First-principles data

Task: estimate the rev-vdW-DF2 result for the Ga_Ge defect (next to 2 S and 4 Se) in a sheet of ordered Sn0.5Ge0.5S0.75Se1.25 (on 1 of 4 sublattice sites).
Answer: calculated largest spacing between adjacent energy levels near the Fermi level 0.380 eV and calculated occupied-unoccupied gap 0.000 eV

Q: What does DFT-HSE06 give for a nearest-neighbor P_Si–S_Si pair in Si?
A: The association energy (Fermi energy at the valence band edge, positive = bound) is -0.21 eV, the association energy (Fermi energy at mid-gap, positive = bound) is 0.89 eV, the association energy (Fermi energy at the conduction band edge, positive = bound) is 1.31 eV and the association energy (neutral pair from neutral constituents, positive = bound) is 1.31 eV.

Q: What does DFT-r2SCAN give for the (1 1 0) face of Al20LaV2 in Fd-3m (top layer 5 Al, then 2 Al and, on the other side, top layer LaVAl5, then 5 Al)?
A: The mean E_surf is 1.30 J m-2 and the average isotropic surface stress (positive = tensile) is 1.5 N/m.

Q: What does DFT-r2SCAN give for Ti8Ni3Ru in P4/mmm?
A: The elastic constant C11 is 278 GPa, the elastic constant C12 is 94.5 GPa, the elastic constant C13 is 114 GPa, the elastic constant C33 is 215 GPa, the elastic constant C44 is 76.2 GPa and the elastic constant C66 is 62.2 GPa.

Q: What does DFT-r2SCAN give for SiZr3 in P4_2/n (calculated at 300 K)?
A: The frequency below which phonons contribute 50% of κL in 100 nm grains is 70 1/cm and the frequency below which phonons contribute 90% of κL in 100 nm grains is 119 1/cm.

Q: What does PET-OMAD-S (machine-learned potential) give for TiW in Cmmm (remark: without LO-TO splitting)?
A: The top zone-centre optical mode is 236 1/cm.

Task: estimate the WC result for Ni2Si2Zr in I4/mmm (remark: doubtful: it includes the strain energy of another functional's geometry).
Answer: ΔHf -0.88 eV/atom

Q: What does DFT-r2SCAN give for AlGe3LaRh6 in P-6m2?
A: The current spin polarisation (positive for majority spin) is 0.00 %, the smallest principal plasma frequency is 2.84 eV, the ħω_p (largest principal component) is 3.42 eV, the resistivity × mean free path (ρλ) is 22.2 10⁻¹⁶ Ω m², the resistivity times electron mean free path along the axis where the product is smallest is 17.9 10⁻¹⁶ Ω m² and the ρλ figure of merit along the least favorable axis is 25.1 10⁻¹⁶ Ω m².

Q: What does DFT-r2SCAN give for Y3Pd4Si4 in Immm?
A: The mean atomic volume is 17.8 Å³ per atom.

Task: estimate the r2SCAN+rVV10 result for amorphous Se-Ge-Si-Te (22 at.% Ge, 14 at.% Si and 12 at.% Te, balance Se) (remark: a learned potential made the glass; this method failed its lab check; its conductivities tend to be low).
Answer: Allen–Feldman thermal conductivity κAF at T = 100 K 0.127 W m⁻¹ K⁻¹, Allen–Feldman thermal conductivity κAF at T = 150 K 0.135 W m⁻¹ K⁻¹, Allen–Feldman thermal conductivity κAF at T = 200 K 0.139 W m⁻¹ K⁻¹, Allen–Feldman thermal conductivity κAF at T = 250 K 0.141 W m⁻¹ K⁻¹, Allen–Feldman thermal conductivity κAF at T = 400 K 0.143 W m⁻¹ K⁻¹ and Allen–Feldman thermal conductivity κAF at T = 500 K 0.144 W m⁻¹ K⁻¹

Task: estimate the DFT-r2SCAN result for Ag3F8Ru in C222.
Answer: magnetic moment per atom 0.00 μB per atom

Q: What does DFT-PBEsol give for Al2As3In4Sb3 in P-4m2 ((001) in-plane biaxial strain of +2.4%, no out-of-plane cell relaxation) (remark: doubtful)?
A: The optical constant k at λ = 589 nm is 1.422.

Task: estimate the r2SCAN+U result for TlSr2MnO5 in P4/mmm.
Answer: electron band mass 0.59 m₀

Task: estimate the Slack's formula on r2SCAN's elastic constants result for SiTe2O8 in P-1.
Answer: lattice thermal conductivity at 300 K from the Slack model 20.0 W m⁻¹ K⁻¹

Task: estimate the DFT-r2SCAN result for Mo8NbTa2 in C2/m.
Answer: elastic constant C46 0.3 GPa

Q: What does SevenNet-0 (machine-learned potential) give for AuInNi in Imma (+1.6% uniaxial strain parallel to [010])?
A: The energy relative to the unstrained structure is 0.825 meV per atom and the axial stress under uniaxial loading (tensile positive) is 0.905 GPa.

Task: estimate the r2SCAN+rVV10 result for AsInSr in Pnma.
Answer: electron occupation of the 5s subshell per indium atom 1.1, occupied In 5s band center relative to the Fermi level -6.69 eV, electron occupation of the 5p subshell per indium atom 2.2, electron occupation of the 4s subshell per arsenic atom 1.6, occupied As 4s band center relative to the Fermi level -11.13 eV and electron occupation of the 4p subshell per arsenic atom 4.3

Q: What does DFT-r2SCAN give for PbPr2S8Si2 in Cc?
A: The D_calc is 4.18 g/cm^3 and the energy relative to competing phases is -15 meV per atom.
Measurements on PbPr2S8Si2 (R-3c) find a density of 4.299 g/cm³ (powder, X-ray density).

Q: What does r2SCAN+rVV10 give for La3AlC in Pm-3m?
A: The B0 is 59 GPa.

Task: estimate the r2SCAN+rVV10 result for ordered SnAs0.5P0.5 in R3m.
Answer: NN Sn–P separation 2.51 Å and NN Sn–As separation 2.61 Å

Q: What does HSE06, with r2SCAN's spin-orbit correction give for Ge2O5W in P2_1/c?
A: The calculated band gap energy Eg of the photodiode material is 3.18 eV.

Q: What does DFT-r2SCAN give for Co11Ga5Mn4 in R-3m?
A: The elastic constant C11 is 350 GPa, the elastic constant C12 is 117 GPa, the elastic constant C13 is 83.4 GPa, the elastic constant C33 is 379 GPa, the elastic constant C44 is 84.7 GPa and the elastic constant C14 is -45.3 GPa.

Task: estimate the DFT-r2SCAN result for the LaV/ZrO2 interface (remark: a learned potential made the glass; this method failed a lab check: effective work function on HfO₂).
Answer: effective work function 3.56 eV

Task: estimate the r2SCAN+rVV10 result for LaCd (111) (Pm-3m) covered by SrPd2 (111) (Fd-3m).
Answer: work of separation per unit area 2.68 J m-2, shortest film–substrate distance 2.92 Å and contact potential difference V_CPD 0.42 eV